crystal & space group & theory & Js [T] & spin polarization ratio at the Fermi level [%] \\
\hline
tetragonal Sc5Co2Te & I4/mcm, No. 140 & DFT (r2SCAN) & 0.077 & -5 \\